Simulation summary

HfLa₂O₅ (space group C2/c, monoclinic) was studied in r²SCAN, where its mean vibrational wavenumber of the La sublattice equals 137 cm-1, its mean vibrational wavenumber of the Hf sublattice equals 156 cm-1 and its mean vibrational wavenumber of the O sublattice equals 381 cm-1. InHf₂P₃O₁₂ (space group R3̄c, rhombohedral) was studied in r²SCAN, where its mean vibrational wavenumber of the In sublattice equals 44 cm-1, its mean vibrational wavenumber of the Hf sublattice equals 163 cm-1, its mean vibrational wavenumber of the P sublattice equals 658 cm-1 and its mean vibrational wavenumber of the O sublattice equals 499 cm-1. BaNiS₂O₈ (space group C2/m, monoclinic) was studied in r2SCAN+U, where its mean vibrational wavenumber of the Ba sublattice equals 90 cm-1, its mean vibrational wavenumber of the Ni sublattice equals 216 cm-1, its mean vibrational wavenumber of the S sublattice equals 690 cm-1 and its mean vibrational wavenumber of the O sublattice equals 512 cm-1. NbBO4 (space group I41/amd) was studied in r²SCAN, where its mean vibrational wavenumber of the Nb sublattice equals 278 cm-1, its mean vibrational wavenumber of the B sublattice equals 797 cm-1 and its mean vibrational wavenumber of the O sublattice equals 546 cm-1. Within r²SCAN, Sn₂Ga₂Ca₃SiO₁₂ (space group I4₁/acd, tetragonal) is found to have a mean vibrational wavenumber of the Ca sublattice of 224 cm-1, a mean vibrational wavenumber of the Ga sublattice of 253 cm-1, a mean vibrational wavenumber of the Sn sublattice of 215 cm-1, a mean vibrational wavenumber of the Si sublattice of 579 cm-1 and a mean vibrational wavenumber of the O sublattice of 467 cm-1. Within r2SCAN+rVV10, Ba2GaAsO (space group P21/m) is found to have a mean vibrational frequency of 153 cm-1, a Debye temperature from the mean lattice vibrational frequency of 293 K, a largest phonon band gap of 138 cm-1, a zero-point energy (ZPE) of 28.4 meV atom⁻¹ and a specific heat c_v at 298 K of 0.269 J/g·K. CaLu2O4 (space group Fd-3m) was studied in r²SCAN, where its mean vibrational wavenumber of the Ca sublattice equals 232 cm-1, its mean vibrational wavenumber of the Lu sublattice equals 138 cm-1 and its mean vibrational wavenumber of the O sublattice equals 406 cm-1. PtAgTeO₆ (space group C2/c, monoclinic) was studied in r²SCAN, where its mean vibrational frequency equals 370 cm-1, its Debye temperature from the mean lattice vibrational frequency equals 710 K, its largest phonon band gap equals 135 cm-1, its zero-point energy (ZPE) equals 68.9 meV atom⁻¹ and its specific heat c_v at 298 K equals 0.318 J/g·K. Within r²SCAN, NbRhBa₂O₆ (space group P6₃/mmc, hexagonal) is found to have a mean vibrational wavenumber of the Ba sublattice of 101 cm-1, a mean vibrational wavenumber of the Rh sublattice of 256 cm-1, a mean vibrational wavenumber of the Nb sublattice of 258 cm-1 and a mean vibrational wavenumber of the O sublattice of 412 cm-1. C5H5Cs (space group Pnma) was studied in r2SCAN+rVV10, where its mean vibrational wavenumber of the Cs sublattice equals 61 cm-1, its mean vibrational wavenumber of the C sublattice equals 797 cm-1 and its mean vibrational wavenumber of the H sublattice equals 1590 cm-1. tetragonal SnTiO₃ was studied in r²SCAN, where its mean vibrational wavenumber of the Ti sublattice equals 331 cm-1, its mean vibrational wavenumber of the Sn sublattice equals 104 cm-1 and its mean vibrational wavenumber of the O sublattice equals 382 cm-1. Within r2SCAN+rVV10, CuAgPSe₄ (space group I4̄, tetragonal) is found to have a mean vibrational wavenumber of the Ag sublattice of 82 cm-1, a mean vibrational wavenumber of the Cu sublattice of 137 cm-1, a mean vibrational wavenumber of the P sublattice of 340 cm-1 and a mean vibrational wavenumber of the Se sublattice of 140 cm-1.